Computed values

* Ni3 Te2 [R32]: r2SCAN Ni-3d N(E_F) per eV per Ni atom 0.42, Te-5s N(E_F) per eV per Te atom 0.027, Te-5p N(E_F) per eV per Te atom 0.24
* Eu1 Ir1 P1 [P213]: r2SCAN Eu-5d N(E_F) per eV per Eu atom 0.14, Eu-4f N(E_F) per eV per Eu atom 1.89, Ir-5d N(E_F) per eV per Ir atom 0.20, P-3p N(E_F) per eV per P atom 0.11
* Ga1 Ge1 Rh1 [F-43m]: r2SCAN Rh-4d N(E_F) per eV per Rh atom 0.63, Ga-4s N(E_F) per eV per Ga atom 0.12, Ga-4p N(E_F) per eV per Ga atom 0.30, Ge-4s N(E_F) per eV per Ge atom 0.14, Ge-4p N(E_F) per eV per Ge atom 0.41
* Ga12 Mg1 [Im-3]: r2SCAN Ga-4s N(E_F) per eV per Ga atom 0.084, Ga-4p N(E_F) per eV per Ga atom 0.23
* Cu1 Sc2 Zn1 [Fm-3m]: r2SCAN Sc-3d N(E_F) per eV per Sc atom 0.91, Cu-3d N(E_F) per eV per Cu atom 0.14, Zn-3d N(E_F) per eV per Zn atom 0.013
* Rh2 Ta1 [C2/m]: r2SCAN Ta-5d N(E_F) per eV per Ta atom 0.52, Rh-4d N(E_F) per eV per Rh atom 0.57
* Al12 Co1 Mn1 [Amm2]: r2SCAN Mn-3d N(E_F) per eV per Mn atom 0.55, Co-3d N(E_F) per eV per Co atom 0.39, Al-3p N(E_F) per eV per Al atom 0.15
* Ni1 Ta2 Te7 [C2/m]: r2SCAN+rVV10 Ni-3d N(E_F) per eV per Ni atom 0.071, Ta-5d N(E_F) per eV per Ta atom 0.23, Te-5s N(E_F) per eV per Te atom 0.003, Te-5p N(E_F) per eV per Te atom 0.12
* Hf3Mn [Immm]: r2SCAN Hf-5d N(E_F) per eV per Hf atom 0.42, Mn-3d N(E_F) per eV per Mn atom 0.32
* Hf2 Pd3 Pt1 [P4mm]: r2SCAN Hf-5d N(E_F) per eV per Hf atom 0.90, Pd-4d N(E_F) per eV per Pd atom 0.15, Pt-5d N(E_F) per eV per Pt atom 0.18
* Br2 Pu1 [P-3m1]: r2SCAN+rVV10 Pu-6d N(E_F) per eV per Pu atom 0.022, Pu-5f N(E_F) per eV per Pu atom 1.15, Br-4p N(E_F) per eV per Br atom 0.020
* Au2 Ga1 In1 Te4 [I-4]: r2SCAN+rVV10 Au-5d N(E_F) per eV per Au atom 0.002, In-5s N(E_F) per eV per In atom 0.00, In-5p N(E_F) per eV per In atom 0.00, Ga-4s N(E_F) per eV per Ga atom 0.00, Ga-4p N(E_F) per eV per Ga atom 0.00, Te-5s N(E_F) per eV per Te atom 0.00